DFT results

With DFT-r2SCAN, we obtain for NiS₄Y₆ in Cmcm a calculated bandgap energy of 0.00 eV. Calculations on Ba4SnH10 in I4/m with DFT-PBEsol yield a calculated bandgap energy of 0.78 eV. With DFT-HSE06, we obtain for Cu₃SSe₃Ta in R3m a calculated bandgap energy of 2.57 eV. Calculations on AsCo₂S₂Sb in P2₁ with DFT-HSE06 yield a calculated bandgap energy of 1.48 eV. With r2SCAN+D3(BJ), we obtain for LuSbO4 in I41/a a calculated bandgap energy of 3.08 eV. With DFT-HSE06, we obtain for HfNi₃P₄PdTi₂ in Pm (pressurized to 2 GPa) a calculated bandgap energy of 0.00 eV. With DFT-r2SCAN, we obtain for Na₄O₅U in I4/m (uniaxially strained by +2.25% along [001]) a calculated bandgap energy of 2.40 eV. With DFT-HSE06, we obtain for ZrCuAg in P4/nmm (on the lattice of ZrPdAg) a calculated bandgap energy of 0.00 eV. Calculations on Pt3SSe2Te3 in P3m1 (+2% uniaxial strain along [1-100]) with MS1 yield a calculated bandgap energy of 0.00 eV. Calculations on C₁₀H₁₂N₂ in Cc (pressurized to 1 GPa) with DFT (LDA) yield a calculated bandgap energy of 2.49 eV. With rMGGAC, we obtain for InB4P3As2 in Imm2 a calculated bandgap energy of 0.49 eV. Calculations on O₃SiSn in Cmcm with vdW-DF (remark: doubtful: it relaxed to a cell whose proportions differ from the given one's by over 8%) yield a calculated bandgap energy of 0.45 eV. With DFT-HSE06, we obtain for BiO₃Rb in R3̄ a calculated bandgap energy of 2.59 eV. With DFT-HSE06, we obtain for C₂₆H₃₄Cl₄NOPPd in P1 a calculated bandgap energy of 3.64 eV. With DFT-HSE06, we obtain for B₃LiN₆Sr₄ in Im3̄m a calculated bandgap energy of 3.21 eV. With DFT-r2SCAN, we obtain for B₇Bi₃O₁₂ in P1̄ a calculated bandgap energy of 0.65 eV.